First-principles data

formula	space group	method	remark	result
copper aluminum disulfide	Pna21	HSE06	-	total spin moment 0.00 μB per formula unit
RhCuAs	P4/nmm	r2SCAN	-	net magnetisation 0.00 μB per formula unit
SnInCo2O6	R3	r2SCAN+U	-	magnetic moment 3.0 μB per formula unit
SnCrO4	Cmmm	PBEsol	-	total spin moment 2.00 μB per formula unit
Zn2Rh4VGe	P4/mmm	r2SCAN	-	total magnetic moment 0.00 μB per formula unit
ZrPdCoO6	P21	r2SCAN+U	the magnetic order is undecided	total spin moment 1.00 μB per formula unit
strontium metavanadate	Pnma	HSE06	-	total magnetic moment 0.00 μB/formula unit
cesium tetrabromopalladate(II)	P4/mmm	optB86b-vdW	-	total spin moment per formula unit 0.00 μB
NaBeN	R-3m	r2SCAN+rVV10	-	magnetic moment 0.00 μB per formula unit
CoMn7	R-3m	r2SCAN	another spin order may be lower	net moment 28.20 μB/formula unit
MnPt2Te6	C2/m	r2SCAN+rVV10	-	total spin moment 3.28 μB/formula unit
Ti2Hf2CaN5	C2/m	r2SCAN	-	total magnetic moment 0.00 μB/formula unit
β-lanthanum scandium borate	-	r2SCAN	-	magnetic moment per formula unit 0.00 μB
Nb4TaSi3	I4/mcm	PBE	-	total magnetic moment 0.00 μB per formula unit
CaCo2B2	Pnma	r2SCAN	-	total spin moment 0.00 μB per formula unit
Fe2LiRbO4	P21	r2SCAN+U	-	total magnetic moment per formula unit 0.00 μB
FeCl2	C2/m	r2SCAN+U+rVV10	-	net moment 0.00 μB/formula unit
Ni2Bi2SrO7	C2	PBE+U	-	net magnetisation 0.00 μB per formula unit
GeSiSe3	P21/c	r2SCAN+D4	-	magnetic moment per formula unit 0.00 μB
Zr3CeO8	I-42m	r2SCAN	-	net moment per formula unit 0.00 μB
CuAs2Cl	R3m	r2SCAN	-	total magnetic moment 0.00 μB per formula unit
SrCaBN2Cl	Pnma	r2SCAN	-	magnetic moment per formula unit 0.00 μB
AuYGe	P63mc	r2SCAN	-	total spin moment 0.00 μB/formula unit
FeTi4S8	F-43m	r2SCAN	another spin order may be lower	total spin moment 2.30 μB/formula unit